Within DFT (r2SCAN), hexagonal Sr<sub>3</sub>Ta<sub>6</sub>Si<sub>4</sub>O<sub>26</sub> (space group P-62m) is found to have a minimum Si–O interatomic distance of 1.61 Å, a minimum Ta–O interatomic distance of 1.92 Å and a minimum Sr–O interatomic distance of 2.74 Å.
monoclinic Ag<sub>6</sub>TeSe<sub>2</sub> (space group C2/c) was studied in DFT (r2SCAN), where its minimum Ag–Se interatomic distance equals 2.60 Å and its minimum Ag–Te interatomic distance equals 2.80 Å.
cubic Ba<sub>2</sub>LuAuO<sub>6</sub> (space group Fm-3m) was studied in DFT (r2SCAN), where its minimum Au–O interatomic distance equals 2.00 Å, its minimum Lu–O interatomic distance equals 2.16 Å and its minimum Ba–O interatomic distance equals 2.94 Å.
K2FeP2O7 (space group P-421m) was studied in r2SCAN+U, where its minimum P–O interatomic distance equals 1.50 Å, its minimum Fe–O interatomic distance equals 2.00 Å and its minimum K–O interatomic distance equals 2.75 Å.
Pu2Hf2O5S2 (space group I4/mmm) was studied in DFT (r2SCAN), where its minimum Hf–O interatomic distance equals 1.94 Å, its minimum Pu–O interatomic distance equals 2.55 Å and its minimum Pu–S interatomic distance equals 2.90 Å.
Within r2SCAN+rVV10, Eu3SbN (space group Pm-3m) is found to have a minimum Eu–N interatomic distance of 2.49 Å and a minimum Eu–Sb interatomic distance of 3.52 Å.
Within DFT (r2SCAN), tetragonal Ca<sub>2</sub>Rh<sub>3</sub>PdSb<sub>4</sub> (space group P-4m2) is found to have a minimum Rh–Sb interatomic distance of 2.57 Å, a minimum Pd–Sb interatomic distance of 2.65 Å and a minimum Ca–Rh interatomic distance of 3.43 Å.
CaAl2TeO6 (space group C2/c) was studied in DFT (r2SCAN), where its minimum Al–O interatomic distance equals 1.74 Å, its minimum Te–O interatomic distance equals 1.94 Å and its minimum Ca–O interatomic distance equals 2.24 Å.
Within DFT (r2SCAN), Ca6Au2Sn7 (space group C2/m) is found to have a minimum Au–Sn interatomic distance of 2.73 Å, a Sn–Sn nearest-neighbor distance of 2.90 Å, a minimum Ca–Au interatomic distance of 3.11 Å and a minimum Ca–Sn interatomic distance of 3.22 Å.
Within DFT (r2SCAN), Rb3Lu(BO3)2 (space group P-3m1) is found to have a minimum B–O interatomic distance of 1.39 Å, a minimum Lu–O interatomic distance of 2.24 Å and a minimum Rb–O interatomic distance of 2.83 Å.
orthorhombic KYTiO<sub>4</sub> (space group Pbcm) was studied in DFT (r2SCAN), where its minimum Ti–O interatomic distance equals 1.74 Å, its minimum Y–O interatomic distance equals 2.16 Å and its minimum K–O interatomic distance equals 2.68 Å.
Within DFT (r2SCAN), tetragonal BaCaGe (space group P4/nmm) is found to have a minimum Ca–Ge interatomic distance of 3.07 Å and a minimum Ba–Ge interatomic distance of 3.32 Å.
Within DFT (r2SCAN), orthorhombic La<sub>3</sub>PtCu<sub>3</sub> (space group Imm2) is found to have a Cu–Cu nearest-neighbor distance of 2.53 Å, a minimum Pt–Cu interatomic distance of 2.55 Å, a minimum La–Pt interatomic distance of 2.95 Å and a minimum La–Cu interatomic distance of 2.96 Å.
Within DFT (r2SCAN), hexagonal Sr<sub>6</sub>Sn<sub>2</sub>Si (space group P-62m) is found to have a minimum Sr–Si interatomic distance of 3.32 Å and a minimum Sr–Sn interatomic distance of 3.34 Å.
Within r2SCAN+rVV10, tetragonal InGa<sub>2</sub>Te<sub>4</sub> (space group P-42m) is found to have a minimum Ga–Te interatomic distance of 2.70 Å and a minimum In–Te interatomic distance of 2.82 Å.
Within DFT (r2SCAN), orthorhombic KGaH<sub>2</sub> (space group Cmcm) is found to have a minimum Ga–H interatomic distance of 1.64 Å and a minimum K–H interatomic distance of 2.69 Å.
Within DFT (r2SCAN), monoclinic MnPd<sub>8</sub>Ga<sub>2</sub> (space group C2/m) is found to have a minimum Pd–Ga interatomic distance of 2.48 Å and a minimum Mn–Pd interatomic distance of 2.59 Å.
Within DFT (r2SCAN), tetragonal TiPd<sub>5</sub>Sb (space group P4/mmm) is found to have a minimum Pd–Sb interatomic distance of 2.70 Å, a Pd–Pd nearest-neighbor distance of 2.74 Å and a minimum Ti–Pd interatomic distance of 2.74 Å.
Hf5Ti5Ge6 (space group Amm2) was studied in DFT (r2SCAN), where its minimum Ti–Ge interatomic distance equals 2.64 Å, its Ti–Ti nearest-neighbor distance equals 2.65 Å and its minimum Hf–Ge interatomic distance equals 2.69 Å.
NpPo (space group R-3m) was studied in r2SCAN+rVV10, where its minimum Np–Po interatomic distance equals 3.23 Å.
BaLaAsO (space group Pmc21) was studied in r2SCAN+rVV10, where its minimum La–O interatomic distance equals 2.33 Å, its minimum Ba–O interatomic distance equals 2.55 Å and its minimum La–As interatomic distance equals 3.12 Å.
Within r2SCAN+U, monoclinic Ba<sub>2</sub>Fe<sub>3</sub>F<sub>10</sub> (space group P2<sub>1</sub>/c) is found to have a minimum Fe–F interatomic distance of 1.97 Å and a minimum Ba–F interatomic distance of 2.62 Å.
Within DFT (r2SCAN), Y2TaIr3 (space group P63/mmc) is found to have a minimum Ta–Ir interatomic distance of 2.66 Å and a minimum Y–Ir interatomic distance of 3.01 Å.
Within DFT (r2SCAN), monoclinic NaYSi<sub>2</sub>O<sub>6</sub> (space group P2<sub>1</sub>/c) is found to have a minimum Si–O interatomic distance of 1.59 Å, a minimum Y–O interatomic distance of 2.21 Å and a minimum Na–O interatomic distance of 2.31 Å.
Within DFT (r2SCAN), monoclinic ZrTiIr<sub>2</sub>As<sub>2</sub> (space group Pm) is found to have a minimum Ti–Ir interatomic distance of 2.52 Å, a minimum Ir–As interatomic distance of 2.53 Å and a minimum Zr–Ir interatomic distance of 2.62 Å.
orthorhombic KSi<sub>2</sub>BO<sub>6</sub> (space group P2<sub>1</sub>2<sub>1</sub>2<sub>1</sub>) was studied in DFT (r2SCAN), where its minimum B–O interatomic distance equals 1.47 Å, its minimum Si–O interatomic distance equals 1.59 Å and its minimum K–O interatomic distance equals 2.68 Å.
tetragonal LaRuGeSi<sub>2</sub> (space group I4mm) was studied in DFT (r2SCAN), where its minimum Ru–Si interatomic distance equals 2.36 Å, its minimum Ru–Ge interatomic distance equals 2.44 Å and its minimum La–Ge interatomic distance equals 3.13 Å.
ScZnAl2 (space group P4/mmm) was studied in DFT (r2SCAN), where its minimum Sc–Al interatomic distance equals 2.87 Å and its minimum Zn–Al interatomic distance equals 2.87 Å.
Within r2SCAN+U, monoclinic BaYbFe<sub>4</sub>O<sub>7</sub> (space group P2<sub>1</sub>) is found to have a minimum Fe–O interatomic distance of 1.88 Å, a minimum Yb–O interatomic distance of 2.23 Å and a minimum Ba–O interatomic distance of 2.73 Å.
tetragonal ordered Hf<sub>0.8</sub>Zr<sub>0.2</sub>Zn (space group P4/mmm) was studied in DFT (r2SCAN), where its minimum Hf–Zn interatomic distance equals 2.83 Å and its minimum Zr–Zn interatomic distance equals 2.88 Å.
Within r2SCAN+rVV10, rhombohedral SrCaIrGa (space group R3m) is found to have a minimum Ir–Ga interatomic distance of 2.46 Å, a minimum Ca–Ga interatomic distance of 3.07 Å and a minimum Sr–Ir interatomic distance of 3.23 Å.
Within DFT (r2SCAN), Sr3Pt3Ge (space group C2/m) is found to have a minimum Pt–Ge interatomic distance of 2.49 Å, a Pt–Pt nearest-neighbor distance of 2.72 Å, a minimum Sr–Pt interatomic distance of 3.10 Å and a minimum Sr–Ge interatomic distance of 3.19 Å.